Computed values

Task: estimate the r²SCAN+U result for quadruple perovskite TbCu3Fe4O12.
Answer: number of electrons in occupied 2p states per O atom 5.0 and occupied O 2p band centre relative to the VBM -3.02 eV

Task: estimate the MACE-MPA-0 (machine-learned potential) result for Cr1 Ru2 Y2 in Immm, #71 (remark: doubtful: it relaxed to a cell whose proportions differ from the given one's by over 8%; without LO-TO splitting).
Answer: highest phonon wavenumber at q = 0 (without LO–TO splitting) 163 cm-1

Q: What does r²SCAN+rVV10 give for Ba3 P1 Te1 in P2_1/m, #11?
A: The C11 is 42.7 GPa, the C12 is 21.1 GPa, the C13 is 16.8 GPa, the C22 is 54.3 GPa, the C23 is 12.4 GPa and the C33 is 51.0 GPa.

Task: estimate the r2SCAN meta-GGA result for Rh3 Si1 Y4 in Pmm2, #25.
Answer: density of states at the Fermi level 0.52 per eV per atom

Task: estimate the HLE17 result for F2 I1 K1 in P6_3/mmc, #194 (+3% biaxial strain in (10-10), no Poisson relaxation).
Answer: calculated min. direct gap 2.590 eV

Q: What does r²SCAN+rVV10 with HSE06 band edges give for a Nb-site vacancy (V_{Nb}) in niobium tetraiodide (NbI4) in Cmc2_1, #36 (at the chemical potentials of the host's decomposition phases) (remark: further charges may be stable)?
A: The defect formation energy with E_F halfway between the VBM and CBM is 2.35 eV.

Q: What does r2SCAN meta-GGA give for Sc5Co4Au in P4/mmm?
A: The worst-axis ρ_0λ is 80.0 ×10⁻¹⁶ Ω m².

Q: What does r²SCAN+rVV10 give for RbRuS2 in C2/c?
A: The ΔE_hull is 94 meV atom⁻¹, the cohesive energy per atom is 4.20 eV/atom and the volumetric mass density is 4.07 g/cm3.

Q: What does r²SCAN+rVV10 give for AlGeTe in R-3m?
A: The magnitude of the Ge quadrupole coupling constant is 30.4 MHz, the position of the highest-frequency peak in the germanium NQR spectrum is 5.06 MHz, the electric field gradient V_zz at Te is -13.6 ×10²¹ V/m² and the (V_xx − V_yy)/V_zz at the Te site is 0.00.

Task: estimate the r2SCAN meta-GGA result for Au2 La1 Zn5 in Immm, #71.
Answer: heat of formation -0.41 eV/atom

Q: What does r2SCAN meta-GGA give for Cu1 Mg3 O4 in Pm-3m, #221?
A: The imaginary part of the interband dielectric function at 3 eV is 0.14 and the imaginary part of the interband dielectric function at 5 eV is 0.49.

Q: What does r2SCAN meta-GGA give for Al3 Ga1 Te6 in Pm, #6?
A: The compression modulus is 26 GPa.